Simulation summary

formula & space group & system & functional & result \\
\hline
RbHgCrF6 & P312 & - & HSE06 hybrid DFT & calculated smallest direct gap 4.15 eV; calculated band-gap energy (incl. SOC) 4.11 eV \\
ZnTiF6 & R-3, rhombohedral & interstitial hydrogen atom (H_i), Δμ at the growth limit of lowest defect ΔH_f & r²SCAN with HSE06 band edges & ΔH_f (E_F = E_VBM + E_g/2) -0.23 eV \\